DFT results

Cu1 Ni2 Zr1 in #139 was studied in r²SCAN, where its conventional cell volume (Z = 2) equals 106.3 Å³. Ca3AlN in Pm-3m was studied in r²SCAN, where its volume of the unit cell (5 atoms) equals 117.2 Å³. Within PET-OMat-S (machine-learned potential), chalcopyrite AgAlSe2 in I-42d is found to have a cell volume (Z = 4) of 404.4 Å³. Co4 In3 Zn1 in #123 was studied in r2SCAN+rVV10, where its cell volume V (8 atoms) equals 109.6 Å³ and its volume per atom equals 13.70 Å³. Ir1 Mo2 O6 in #164 was studied in HSE (remark: not the ground state), where its unit cell volume (9 atoms) equals 87.88 Å³. B1 K1 O8 S2 in #5 was studied in r²SCAN, where its unit cell volume (24 atoms) equals 313.0 Å³. Ta2 Ti1 in #194 was studied in PET-OMat-S (machine-learned potential), where its unit-cell volume equals 227.3 Å³, its number of atoms in the cell equals 12 and its volume per atom equals 18.94 Å³. Bi5 Ga2 O12 in #12 was studied in r²SCAN, where its cell volume V (Z = 2) equals 513.0 Å³. As1 Ga3 In3 N5 in #8 was studied in PET-OMat-S (machine-learned potential), where its unit cell volume (24 atoms) equals 375.0 Å³ and its volume per atom equals 15.63 Å³. Within Stillinger-Weber (force field), Cd4 S1 Se3 in #156 is found to have a conventional cell volume of 215.6 Å³ and a number of formula units Z of 1. ε-FeSi in P213 was studied in revPBE, where its unit cell volume equals 89.55 Å³ and its number of formula units Z equals 4. Within r²SCAN, Au2 Ge7 Ni4 in #12 is found to have a unit cell volume (Z = 2) of 405.6 Å³.